formula	space group	theory	result
tetragonal Fe8Ni	I4/mmm	DFT-r2SCAN	conventional cell volume 209.2 Å³; number of atoms in the cell 18
monoclinic Pt2LiAg3H4	C2	DFT-PBEsol	conventional cell volume (Z = 2) 221.6 Å³; volume per atom 11.08 Å³
Cs10Mo6N15	R-3c	DFT-HSE06	conventional cell volume (hexagonal axes) 4293 Å³; number of atoms in the cell 186
rhombohedral AgIn	R-3m	DFT-PBEsol	conventional cell volume (hexagonal axes) 119.3 Å³; number of atoms in the cell 6
monoclinic FeInO4	P21/c	DFT-r2SCAN	conventional cell volume (12 atoms) 130.1 Å³; volume per atom 10.84 Å³
Sr2RuPbO6	I4/m	MACE-MPA-0 (machine-learned potential)	conventional cell volume 289.9 Å³; number of atoms in the cell 20; volume per atom 14.49 Å³
WMo3Te8	Pmm2	rev-vdW-DF2	conventional cell volume 304.6 Å³; number of formula units Z 1
orthorhombic BaYAgTe3	Cmcm	PET-OMAD-S (machine-learned potential)	conventional cell volume 746.2 Å³; number of formula units Z 4
orthorhombic CuIn2Si2N5	Pnma	DFT-r2SCAN	conventional cell volume 498.8 Å³; number of atoms in the cell 40
cubic ZrRuRhGa	F-43m	DFT (LDA)	conventional cell volume (Z = 4) 238.0 Å³
MgBe2F6	C2	DFT-r2SCAN	conventional cell volume 229.7 Å³; number of formula units Z 2
La2Pt4AgAs3	P-4m2	DFT-r2SCAN	conventional cell volume (Z = 1) 200.4 Å³
cubic Mg6Zn2N	Fm-3m	DFT-r2SCAN	conventional cell volume (Z = 4) 625.3 Å³
RbBe4As3	P4/mmm	DFT-PBEsol	conventional cell volume (Z = 1) 141.4 Å³
Nb2CSb MAX phase	P63/mmc	DFT (LDA)	conventional cell volume 123.7 Å³; number of atoms in the cell 8
YNi5GeSi2	Cmcm	DFT-r2SCAN	conventional cell volume (36 atoms) 493.6 Å³